DFT results

r2SCAN+U+rVV10 shifted to the HSE06 gap gives MnBr2·2H2O [C2/m] a long-wavelength refractive index of 1.74, an ε∞ of 3.03, a real refractive index (589 nm) of 1.77, a birefringence Δn at long wavelengths of 0.117, a double refraction for 589 nm light of 0.127 and a νd of 36. r2SCAN predicts that Mg3CuGa3 [C2/m] has a mass per unit volume of 4.50 g/cm^3, an energy relative to competing phases of 30 meV/atom, a cohesive energy (E_coh) of 2.67 eV/atom and a DOS at the Fermi level of 0.31 per eV per atom. r2SCAN + spin-orbit coupling predicts that Sn2CaSrO6 [Pmc21] has a magnitude of the valence-band spin splitting of 0.00 meV and a spin-splitting energy ΔE (CB) of 0.00 meV. r2SCAN gives PtLa2Si [Amm2] a stiffness matrix element C44 of 20.4 GPa, a stiffness matrix element C55 of 29.5 GPa and a stiffness matrix element C66 of 32.4 GPa. r2SCAN+rVV10 predicts that P-31m Ta2N(11-2-1) on R-3m PdCoO2(01-15) has a work of interfacial separation of 3.64 J/m^2, a shortest nearest-neighbor distance across the interface of 1.95 angstrom and a contact potential difference Φ(Ta2N) − Φ(PdCoO2) of 0.00 eV. r2SCAN gives Sn3In2Rh6B2 [P-62m] (remark: metallic, and in good metals electrons carry most of the heat) a B/G ratio of 2.10, a longitudinal elastic wave velocity (vl) of 5.20 km s⁻¹, a transverse elastic wave velocity vt of 2.80 km s⁻¹, an average sound velocity of 3.13 km s⁻¹, a Debye temperature of 368 K and a κL,min of 0.94 W m-1 K-1. r2SCAN+rVV10 predicts that Ga2Co3 [P4/mmm] (remark: the magnetic order is undecided) has a net magnetic moment μ of 0.48 μB/atom. G0W0@r2SCAN, before the exciton predicts that Al2GeTe [I-42d] has a one-shot GW bandgap before subtracting the exciton binding energy of 1.84 eV. r2SCAN predicts that a ScSi contact on Si(001), with segregated Cl has an interfacial energy per unit area (γ_int) of 0.69 J/m^2. HSE06 gives Cs3LiFeO4 [Cc] a max. abs. magnetic moment per Fe atom (within atomic spheres) of 3.03 μB and a max. abs. magnetic moment per O atom (within atomic spheres) of 0.13 μB. r2SCAN predicts that BaPd2Si [P63/mmc] has a calculated electronic band gap of 0.00 eV. LDA predicts that In2Ge2Ga2Te3Se3 [Amm2] (remark: doubtful: it includes the strain energy of another functional's geometry) has a ΔHf of -0.25 eV/atom. r2SCAN+rVV10 predicts that V2NiSe5 [Cmcm] has a V quadrupolar coupling constant CQ (absolute value) of 2.76 MHz and a position of the highest-frequency peak in the vanadium NQR spectrum of 0.576 MHz. r2SCAN predicts that CaAuIn [Pnma] has a net magnetic moment μ of 0.00 μB/atom. PBEsol+DMFT predicts that a neutral Li interstitial in cubic perovskite TlMnCl3 [Pm-3m] (30-atom cell) has a largest long-lived d-shell local moment in the paramagnetic state of 4.855 μB and a highest instantaneous on-site magnetic moment of the d electrons of 4.869 μB. r2SCAN gives Y2ScRu [Pnma] a wavelength at the reflectance minimum of 560 nm and a reflectance R(λ_dip) of 51 %. r2SCAN gives Ga4Ir2RhSr [R-3m] an unscreened Drude plasma energy of 3.64 eV, a smallest principal Drude plasma energy ħω_p of 1.91 eV, a lowest plasmon frequency of 16.23 eV, an opaque-surface solar absorptance α_sol of 46 %, a T_lum (film thickness 10 nm) of 26 % and a width of the hyperbolic region of 0.00 eV. r2SCAN+rVV10 gives BiPdTe [P213] a bulk modulus B of 85 GPa. r2SCAN gives electron self-trapping in Zn3CdS4 [P-43m] (remark: no self-trapped carrier was found) a trapping energy of 0.00 eV. r2SCAN+U predicts that MnInO3 [P63cm] (at 300 K) has a 50% quantile of the κL-weighted phonon frequency distribution for a 100 nm grain size of 83 1/cm and a 90% quantile of the κL-weighted phonon frequency distribution for a 100 nm grain size of 231 1/cm. r2SCAN+rVV10 predicts that HfGeO4 [I41/a] has a calculated electronic band gap of 5.02 eV. r2SCAN gives KV3O12Se2 [P63] an EFG Vzz (K) of 0.81 ×10²¹ V/m², an asymmetry parameter of the electric field gradient at K of 0.00, a K quadrupolar coupling constant CQ (absolute value) of 1.19 MHz, a position of the highest-frequency peak in the potassium NQR spectrum of 0.594 MHz, an EFG Vzz (V) of -5.85 ×10²¹ V/m² and an asymmetry parameter of the electric field gradient at V of 0.67. r2SCAN predicts that AgPd2Ca3 [Cmmm] has a DOS(EF) of 0.28 per eV per atom. r2SCAN+U predicts that Pu4YO10 [I4/m] has a Bader volume averaged over Y sites of 11.9 Å3, a Bader volume averaged over Pu sites of 14.9 Å3 and a Bader volume averaged over O sites of 12.2 Å3.